| compound | space group | system | functional | remark | theoretical band gap [eV] | measured |
|---|---|---|---|---|---|---|
| hexagonal CsH3Mg | P6_3/mmc, no. 194 | - | HSE | - | 4.2 | - |
| rock-salt GaTe | Fm-3m | -0.75% uniaxial strain along [001] | GGA-PBEsol | - | 0.0 | unstrained GaTe (C2/m): band gap 1.8 eV (0 K) |
| scheelite-type hafnium germanate | - | - | HSE | - | 6.2 | - |
| Y2NiAl4Ge2 | I4/mmm | - | r²SCAN | - | 0.0 | - |
| WTi2SiC4 | P3m1 | - | SCAN | - | 0.0 | - |
| monoclinic AsAu2Ca4P | P2/m, no. 10 | - | HISS | - | 0.7 | - |
| orthorhombic CaCuSSe2Tb | Cmcm, no. 63 | - | HSE | 4f levels left out | 1.8 | - |
| orthorhombic F4NiSr | Cmcm, no. 63 | - | HSE | - | 6.4 | - |
| tetragonal AuIr4PdZn6 | I4/mmm, no. 139 | - | HSE | - | 0.0 | - |
| rhombohedral F3O3Rb3W | R3, no. 146 | [1-100]–[11-20] shear strain: +4.5% | HSE | - | 6.2 | - |
| orthorhombic PtSi2 | Cmce, no. 64 | - | r²SCAN | - | 0.0 | - |
| monoclinic Cl2H2I2U | C2/m, no. 12 | - | HSE | - | 3.0 | - |
| calcium sulfate hemihydrate (Ca2(SO4)2·H2O) | C2, no. 5 | - | HSE | - | 7.9 | - |
| cubic S4SnTm2 | Fd-3m, no. 227 | - | HSE | 4f levels left out | 2.0 | - |
| orthorhombic Al3FeMg2O8 | Imm2, no. 44 | - | r²SCAN+U | - | 3.3 | - |
| CaCe3Se4 | Cmmm | - | HSE | - | 0.0 | - |